{"compound": "wolframite-type MgWO4", "system": "Va_O migration, ion charge: -2, path: the easiest that leads in all three directions", "method": "r²SCAN on a learned potential's paths", "migration barrier Em for 3D percolation [eV]": 2.72}
{"compound": "tetragonal Y5SiTe4", "space_group": "I4/m, #87", "method": "r²SCAN+rVV10", "mass density [g/cm³]": 5.78, "E_hull (compound itself excluded from the hull) [meV atom⁻¹]": 17, "cohesive energy (E_coh) [eV/atom]": 5.16, "electronic DOS g(EF) [per eV per atom]": 0.48}
{"compound": "(100) orthorhombic Rh2PdSi surface", "space_group": "Pnma, #62", "method": "DFT-r2SCAN", "workfunction [eV]": 4.22}
{"compound": "LaInAl", "space_group": "Pnma", "method": "DFT-r2SCAN", "density of electronic states g(E) within roughly 0.4 eV on either side of the Fermi level [states/eV per atom]": 0.638}